Computed values

According to DFT (r2SCAN), HoCu4Al8 [I4/mmm] has a field gradient Vzz (Cu) of -2.14 ×10²¹ V/m², a field gradient's asymmetry (Cu) of 0.60, a quadrupole coupling size (Cu) of 11.4 MHz and a highest NQR line (Cu) of 6.01 MHz.
According to hybrid DFT (HSE06), the TaMnGe (10-10) surface [P-62m] (11.1 Å thick layer) has a computed band gap of 0.00 eV.
According to DFT (r2SCAN), Zr6GaSb2 [P-62m] has an interband ε2 (0.5 eV) of 36, an interband ε2 (0.75 eV) of 35, an interband ε2 (1 eV) of 32, an interband ε2 (1.25 eV) of 34, an interband ε2 (1.5 eV) of 33 and an interband ε2 (2 eV) of 21.
At the r2SCAN+rVV10 level, Rb3LiSe2 [Ibam] shows an energy above hull of 64 meV/atom, a cohesive energy of 2.85 eV/atom and a density of 3.48 g/cm³.
At the DFT (r2SCAN) level, La2Au4AlSi3 [P-4m2] shows a reflectance (450 nm) of 52 %, a reflectance (550 nm) of 51 %, a reflectance (633 nm) of 48 % and a reflectance (650 nm) of 48 %.
At the r2SCAN+rVV10 shifted to the HSE06 gap level, C7H14Cl2N4O2Zn [P-1] shows an onset of direct absorption at 1 per μm of 5.79 eV, a computed onset above band gap of 0.03 eV, an onset of direct absorption at 10 per μm of 5.83 eV, a direct absorption at 589 nm of 0.00 per μm and an efficiency of an ideal solar cell 0.5 μm thick by direct absorption of 0.0 %.
At the DFT (r2SCAN) level, SrAu2Ga2 [P4/nmm] (P = 4 GPa) shows a change in volume of -4.525 %.
At the DFT-LDA level, rubidium hexachlorozirconate [R-3] ((11-20) in-plane biaxial strain of +3.6%) (remark: doubtful: the cells may differ in a second way, such as a distortion that only some of them made, so their differences needn't come from the stated change) shows a computed band gap of 3.42 eV.